DFT results

crystal & symmetry & functional & remark & result \\
\hline
thorium heptaphosphide & P2$_{1}$2$_{1}$2$_{1}$ & DFT-r2SCAN & - & computed bandgap energy 0.00 eV \\
Sr2USe4 & Pbam & r2SCAN+rVV10 & - & CBM effective mass 4.50 mₑ \\
C10H24N2O2 & P21 & r2SCAN+rVV10 shifted to the HSE06 gap & - & E$_{onset}$ (direct absorption, α = 1/μm) 6.65 eV; computed absorption threshold measured from the band-gap energy 0.40 eV; E$_{onset}$ (direct absorption, α = 10/μm) 7.48 eV; α at 589 nm (direct transitions only) 0.00 per μm; ideal solar cell efficiency for a 0.5 μm thick absorber with direct absorption only 0.0 % \\
YCaSi$_{4}$ & I-4m2 & DFT-r2SCAN & - & ε$_{1}$ at 633 nm -3.0; imaginary permittivity ε″ at 633 nm 20 \\
crystalline TiWN$_{2}$/a-Al$_{2}$O$_{3}$ interface, with 7 interfacial O atoms per nm² & - & DFT-r2SCAN & a learned potential made the glass; this method failed its lab check & WF_eff 5.596 eV \\
stannite copper magnesium tin sulfide & - & r2SCAN+rVV10 & - & magnetization M 0.00 Bohr magnetons per atom \\
Al$_{2}$CS & P-4m2 & DFT-HSE06 & - & computed direct gap E$_{g}$^dir 2.26 eV; computed fundamental gap including spin–orbit effects 1.18 eV \\
Pd$_{2}$Fe & Pnma & DFT-PBEsol & - & mean atomic volume 13.8 A^3/atom \\
Am$_{2}$CuKSe$_{4}$ & Cmcm & r2SCAN+rVV10 & - & net magnetization 0.66 T; DOS spin polarization at E$_{F}$ 100 % \\
YMgZr2N & P4/mmm & DFT-r2SCAN & - & ε$_{1}$ at 633 nm 2.5; imaginary permittivity ε″ at 633 nm 15 \\
TlFeVSe3 & P21/m & DFT-r2SCAN & - & energy above the ground-state hull 0.0 meV atom⁻¹; E$_{coh}$ per atom 3.86 eV per atom; ρ 6.45 g/cm3; SOC-corrected formation energy -0.666 eV per atom \\
ScBiAg$_{2}$S$_{4}$ & P2/m & HSE06+SOC & - & Seebeck coefficient α at 600 K without doping 247 uV/K; Seebeck coefficient α at 900 K without doping 218 uV/K \\